DFT results

crystal	symmetry	functional	frequency of the highest optical mode at Γ with LO–TO splitting [1/cm]
chalcostibite CuSbS$_2$	Pnma, #62	PBEsol	343